LiCuH3 (Pm-3m) | PBEsol | ω_log 56.2 meV | intrinsic London penetration depth 40 nm | clean-limit coherence length 40 nm | Fermi-surface variation of the superconducting energy gap Δ 21 % | electron–phonon coupling constant times mean square phonon energy 5238 meV²
AsSiW (No. 129) | PBE | enthalpy of formation -0.1 eV atom⁻¹
chalcopyrite AgGaS2 (No. 122) | PBEsol (remark: doubtful) | density ρ 4.796 g/cm3 | cell length c 10.49 Å | mean bond length between the Ga site and its 4 nearest neighbours 2.287 Å [experiment: density = 4.702 g/cm³ (298 K), a = 5.742, c = 10.26 Å (single crystal)]
Mg2Zn2STe3 (Pmm2) | LDA | mean atomic volume 28 A^3/atom
Bi7S3Te4 (No. 160) | r2SCAN | enthalpy of formation -0.2 eV atom⁻¹
BaCu2ThTe4 (C2/m) | DD-r2SCANH with spin-orbit coupling | calculated VBM–CBM gap 1.0 eV
B3CLu (No. 65) | r2SCAN | density ρ 6.85 g/cm3 | cohesive energy E_c 6.49 eV atom⁻¹ | total DOS at the Fermi energy 0.22 per eV per atom
In2LaRh2 (No. 129) | r2SCAN | density ρ 8.63 g/cm3 | cohesive energy E_c 4.56 eV atom⁻¹ | total DOS at the Fermi energy 0.50 per eV per atom
Br4I8Sc2Sn3 (No. 3) | r2SCAN+rVV10 | density ρ 4.51 g/cm3 | E_compound − E_competing phases 50 meV per atom | cohesive energy E_c 3.20 eV atom⁻¹
CuNb (No. 194) | PBEsol | mean atomic volume 16 A^3/atom
rock-salt AgCl (Fm-3m) | r2SCAN+rVV10 (remark: doubtful: it includes the strain energy of another functional's geometry) | enthalpy of formation -0.7 eV atom⁻¹ [experiment: formation enthalpy = -127.1 kJ/mol (chlorargyrite, 298.15 K)]
Ga2HfNb2Ti4 (No. 139) | r2SCAN | density ρ 7.43 g/cm3 | cohesive energy E_c 5.09 eV atom⁻¹ | total DOS at the Fermi energy 1.064 per eV per atom